Computed values

compound & space group & method & remark & result \\
\hline
N2 Sr1 Ti1 & P4/nmm, tetragonal & r2SCAN + spin-orbit coupling & The undoped crystal's own electrons and holes change the coefficient by 10 μV/K or more up to 10¹⁸ per cm³ at 900 K, and the second set's often at heavier doping and lower temperature too. Those values hang on the gap, and on giving electrons and holes the same relaxation time. r2SCAN usually makes a gap too narrow. HSE06 gives these bands a gap of 1.94 eV & Seebeck coefficient at zero doping and T = 600 K -310 μV/K; Seebeck coefficient at zero doping and T = 900 K -187 μV/K \\
B1 Se3 Tl3 & P2$_{1}$/m, monoclinic & HSE06 + spin-orbit coupling & - & undoped Seebeck coefficient along the best-conducting direction at 600 K -299 μV/K; undoped Seebeck coefficient along the best-conducting direction at 900 K -249 μV/K; intrinsic Seebeck coefficient along the second most conductive axis at 600 K 196 μV/K; intrinsic Seebeck coefficient along the second most conductive axis at 900 K 160 μV/K; intrinsic thermopower along the third most conductive direction at 600 K -442 μV/K; intrinsic thermopower along the third most conductive direction at 900 K -299 μV/K \\
LuAl3C3 & P63/mmc & r2SCAN + spin-orbit coupling & The undoped crystal's own electrons and holes change the coefficient by 10 μV/K or more up to 10¹⁹ per cm³ at 600 K and up to 10²⁰ at 900 K, and the second set's often at heavier doping and lower temperature too. Those values, of which some even have their sign reversed, hang on the gap, and on giving electrons and holes the same relaxation time. r2SCAN usually makes a gap too narrow. HSE06 gives these bands a gap of 0.70 eV & intrinsic Seebeck coefficient along the a axis at 300 K -442 μV/K; intrinsic Seebeck coefficient along the a axis at 600 K -303 μV/K; intrinsic Seebeck coefficient along the a axis at 900 K -241 μV/K; intrinsic Seebeck coefficient along the c axis at 300 K 366 μV/K; intrinsic Seebeck coefficient along the c axis at 600 K 222 μV/K; intrinsic Seebeck coefficient along the c axis at 900 K 157 μV/K \\
As4 Hf3 Pd4 & Pm, monoclinic & HSE06 + spin-orbit coupling & - & intrinsic thermopower along the third most conductive direction at 300 K -21 μV/K; intrinsic thermopower along the third most conductive direction at 600 K -14 μV/K; intrinsic thermopower along the third most conductive direction at 900 K -3 μV/K \\
Bi2 Sn2 Te5 & P$\bar{3}$m1, trigonal & r2SCAN + spin-orbit coupling & The undoped crystal's own electrons and holes change the coefficient by 10 μV/K or more up to 10¹⁹ per cm³ at 300 K, up to 10²⁰ at 600 K and up to 10²⁰ at 900 K, and the second set's often at heavier doping and lower temperature too. Those values hang on the overlap, and on giving electrons and holes the same relaxation time. r2SCAN can close a real gap. HSE06 gives these bands no gap & intrinsic Seebeck coefficient along the a axis at 300 K 103 μV/K; intrinsic Seebeck coefficient along the a axis at 600 K 81 μV/K; intrinsic Seebeck coefficient along the a axis at 900 K 65 μV/K; intrinsic Seebeck coefficient along the c axis at 300 K 255 μV/K; intrinsic Seebeck coefficient along the c axis at 600 K 263 μV/K; intrinsic Seebeck coefficient along the c axis at 900 K 226 μV/K \\
Li1 Si3 Sr2 & Fddd, orthorhombic & r2SCAN + spin-orbit coupling & The undoped crystal's own electrons and holes change the coefficient by 10 μV/K or more up to 10²⁰ per cm³ at 300 K, up to 10²⁰ at 600 K and up to 10²¹ at 900 K, and the second set's often at heavier doping and lower temperature too. Those values, of which some even have their sign reversed, hang on the gap, and on giving electrons and holes the same relaxation time. r2SCAN usually makes a gap too narrow. HSE06 gives these bands no gap & Seebeck coefficient at zero doping and T = 300 K 23 μV/K; Seebeck coefficient at zero doping and T = 600 K -21 μV/K; Seebeck coefficient at zero doping and T = 900 K -46 μV/K \\
Cu1 La1 P2 Zn1 & P3m1, trigonal & r2SCAN + spin-orbit coupling & The undoped crystal's own electrons and holes change the coefficient by 10 μV/K or more up to 10¹⁸ per cm³ at 300 K, up to 10¹⁹ at 600 K and up to 10²⁰ at 900 K, and the second set's often at heavier doping and lower temperature too. Those values, of which some even have their sign reversed, hang on the gap, and on giving electrons and holes the same relaxation time. r2SCAN usually makes a gap too narrow. HSE06 gives these bands a gap of 0.48 eV & intrinsic Seebeck coefficient along the a axis at 300 K 59 μV/K; intrinsic Seebeck coefficient along the a axis at 600 K 19 μV/K; intrinsic Seebeck coefficient along the a axis at 900 K 3 μV/K; intrinsic Seebeck coefficient along the c axis at 300 K -294 μV/K; intrinsic Seebeck coefficient along the c axis at 600 K -170 μV/K; intrinsic Seebeck coefficient along the c axis at 900 K -111 μV/K \\
Cd3Se2S & Cc & r2SCAN + spin-orbit coupling & - & undoped Seebeck coefficient along the best-conducting direction at 600 K -692 μV/K; undoped Seebeck coefficient along the best-conducting direction at 900 K -453 μV/K; intrinsic Seebeck coefficient along the second most conductive axis at 600 K -732 μV/K; intrinsic Seebeck coefficient along the second most conductive axis at 900 K -474 μV/K; intrinsic thermopower along the third most conductive direction at 600 K -742 μV/K; intrinsic thermopower along the third most conductive direction at 900 K -486 μV/K \\
HgCd4Te5 & R3m & r2SCAN + spin-orbit coupling & The undoped crystal's own electrons and holes change the coefficient by 10 μV/K or more up to 10¹⁸ per cm³ at 600 K and up to 10¹⁹ at 900 K, and the second set's often at heavier doping and lower temperature too. Those values, of which some even have their sign reversed, hang on the gap, and on giving electrons and holes the same relaxation time. r2SCAN usually makes a gap too narrow. HSE06 gives these bands a gap of 0.75 eV & Seebeck coefficient at zero doping and T = 300 K -508 μV/K; Seebeck coefficient at zero doping and T = 600 K -277 μV/K; Seebeck coefficient at zero doping and T = 900 K -197 μV/K \\
Al1 H4 Th2 & I4/mcm, tetragonal & HSE06 + spin-orbit coupling & - & Seebeck coefficient at zero doping and T = 300 K 4 μV/K; Seebeck coefficient at zero doping and T = 600 K 7 μV/K; Seebeck coefficient at zero doping and T = 900 K 7 μV/K \\
ordered GeTe$_{0.75}$S$_{0.25}$ & P2/c, monoclinic & r2SCAN + spin-orbit coupling & The undoped crystal's own electrons and holes change the coefficient by 10 μV/K or more up to 10¹⁸ per cm³ at 600 K and up to 10¹⁹ at 900 K, and the second set's often at heavier doping and lower temperature too. Those values hang on the gap, and on giving electrons and holes the same relaxation time. r2SCAN usually makes a gap too narrow. HSE06 gives these bands a gap of 0.65 eV & intrinsic thermopower along the third most conductive direction at 300 K 331 μV/K; intrinsic thermopower along the third most conductive direction at 600 K 176 μV/K; intrinsic thermopower along the third most conductive direction at 900 K 101 μV/K \\
Ag1 Au1 S1 & P2$_{1}$/m, monoclinic & r2SCAN + spin-orbit coupling & The undoped crystal's own electrons and holes change the coefficient by 10 μV/K or more up to 10¹⁸ per cm³ at 600 K and up to 10¹⁹ at 900 K, and the second set's often at heavier doping and lower temperature too. Those values, of which some even have their sign reversed, hang on the gap, and on giving electrons and holes the same relaxation time. r2SCAN usually makes a gap too narrow. HSE06 gives these bands a gap of 0.75 eV & undoped Seebeck coefficient along the best-conducting direction at 300 K -128 μV/K; undoped Seebeck coefficient along the best-conducting direction at 600 K -117 μV/K; undoped Seebeck coefficient along the best-conducting direction at 900 K -105 μV/K; intrinsic Seebeck coefficient along the second most conductive axis at 300 K -541 μV/K; intrinsic Seebeck coefficient along the second most conductive axis at 600 K -232 μV/K; intrinsic Seebeck coefficient along the second most conductive axis at 900 K -149 μV/K \\
BiIrS & P213 & r2SCAN + spin-orbit coupling & The undoped crystal's own electrons and holes change the coefficient by 10 μV/K or more up to 10¹⁹ per cm³ at 900 K, and the second set's often at heavier doping and lower temperature too. Those values hang on the gap, and on giving electrons and holes the same relaxation time. r2SCAN usually makes a gap too narrow. HSE06 gives these bands a gap of 1.20 eV & Seebeck coefficient at zero doping and T = 600 K 129 μV/K; Seebeck coefficient at zero doping and T = 900 K 82 μV/K \\
Bi5 Cu1 S8 & C2, monoclinic & HSE06 + spin-orbit coupling & - & Seebeck coefficient at zero doping and T = 300 K -271 μV/K; Seebeck coefficient at zero doping and T = 600 K -143 μV/K; Seebeck coefficient at zero doping and T = 900 K -100 μV/K \\
Ba2 Bi2 O2 Se3 & C2/m, monoclinic & r2SCAN + spin-orbit coupling & The undoped crystal's own electrons and holes change the coefficient by 10 μV/K or more up to 10¹⁸ per cm³ at 900 K, and the second set's often at heavier doping and lower temperature too. Those values hang on the gap, and on giving electrons and holes the same relaxation time. r2SCAN usually makes a gap too narrow. HSE06 gives these bands a gap of 1.42 eV & undoped Seebeck coefficient along the best-conducting direction at 600 K -505 μV/K; undoped Seebeck coefficient along the best-conducting direction at 900 K -352 μV/K; intrinsic Seebeck coefficient along the second most conductive axis at 600 K 1060 μV/K; intrinsic Seebeck coefficient along the second most conductive axis at 900 K 790 μV/K; intrinsic thermopower along the third most conductive direction at 600 K 934 μV/K; intrinsic thermopower along the third most conductive direction at 900 K 714 μV/K \\
Cu2 S3 Si1 & Imm2, orthorhombic & r2SCAN + spin-orbit coupling & The undoped crystal's own electrons and holes change the coefficient by 10 μV/K or more up to 10¹⁹ per cm³ at 600 K and up to 10²⁰ at 900 K, and the second set's often at heavier doping and lower temperature too. Those values, of which some even have their sign reversed, hang on the gap, and on giving electrons and holes the same relaxation time. r2SCAN usually makes a gap too narrow. HSE06 gives these bands a gap of 1.14 eV & Seebeck coefficient at zero doping and T = 300 K -286 μV/K; Seebeck coefficient at zero doping and T = 600 K -170 μV/K; Seebeck coefficient at zero doping and T = 900 K -149 μV/K \\
VO(PO4) & P4/n & r2SCAN + spin-orbit coupling & - & intrinsic Seebeck coefficient along the a axis at 900 K 557 μV/K; intrinsic Seebeck coefficient along the c axis at 900 K 274 μV/K \\
Bi2 Se3 & C2/m, monoclinic & HSE06 + spin-orbit coupling & - & undoped Seebeck coefficient along the best-conducting direction at 300 K -325 μV/K; undoped Seebeck coefficient along the best-conducting direction at 600 K -406 μV/K; undoped Seebeck coefficient along the best-conducting direction at 900 K -257 μV/K; intrinsic Seebeck coefficient along the second most conductive axis at 300 K -722 μV/K; intrinsic Seebeck coefficient along the second most conductive axis at 600 K -233 μV/K; intrinsic Seebeck coefficient along the second most conductive axis at 900 K -204 μV/K \\
Cu1 La1 Si1 & P6$_{3}$/mmc, hexagonal & r2SCAN + spin-orbit coupling & The undoped crystal's own electrons and holes change the coefficient by 10 μV/K or more up to 10²¹ per cm³ at 300 K, up to 10²¹ at 600 K and up to 10²¹ at 900 K, and the second set's often at heavier doping and lower temperature too. Those values, of which some even have their sign reversed, hang on the overlap, and on giving electrons and holes the same relaxation time. r2SCAN can close a real gap. HSE06 gives these bands no gap & intrinsic Seebeck coefficient along the c axis at 300 K -22 μV/K; intrinsic Seebeck coefficient along the c axis at 900 K -56 μV/K \\
ordered In$_{0.5}$Ga$_{0.25}$Al$_{0.25}$Te & C2, monoclinic & HSE06 + spin-orbit coupling & - & Seebeck coefficient at zero doping and T = 600 K -295 μV/K; Seebeck coefficient at zero doping and T = 900 K -210 μV/K \\
PbSn3Te4 & Cmmm & r2SCAN + spin-orbit coupling & The undoped crystal's own electrons and holes change the coefficient by 10 μV/K or more up to 10¹⁸ per cm³ at 300 K, up to 10¹⁹ at 600 K and up to 10²⁰ at 900 K, and the second set's often at heavier doping and lower temperature too. Those values hang on the gap, and on giving electrons and holes the same relaxation time. r2SCAN usually makes a gap too narrow. HSE06 gives these bands a gap of 0.05 eV & Seebeck coefficient at zero doping and T = 300 K 34 μV/K; Seebeck coefficient at zero doping and T = 600 K 50 μV/K; Seebeck coefficient at zero doping and T = 900 K 68 μV/K \\
S4 Sc2 Sr1 & Pnma, orthorhombic & r2SCAN + spin-orbit coupling & - & intrinsic Seebeck coefficient along the a axis at 900 K 458 μV/K; undoped b-axis Seebeck coefficient at 900 K -633 μV/K; intrinsic Seebeck coefficient along the c axis at 900 K -190 μV/K \\
PrAgSn & P63mc & HSE06 & - & Seebeck coefficient at zero doping and T = 300 K -17 μV/K; Seebeck coefficient at zero doping and T = 600 K -25 μV/K; Seebeck coefficient at zero doping and T = 900 K -27 μV/K \\
F1 N1 Si2 Sr6 & Fm$\bar{3}$m, cubic & r2SCAN + spin-orbit coupling & The undoped crystal's own electrons and holes change the coefficient by 10 μV/K or more up to 10¹⁹ per cm³ at 600 K and up to 10¹⁹ at 900 K, and the second set's often at heavier doping and lower temperature too. Those values hang on the gap, and on giving electrons and holes the same relaxation time. r2SCAN usually makes a gap too narrow. HSE06 gives these bands a gap of 0.38 eV & Seebeck coefficient at zero doping and T = 300 K 3 μV/K; Seebeck coefficient at zero doping and T = 600 K 54 μV/K; Seebeck coefficient at zero doping and T = 900 K 58 μV/K \\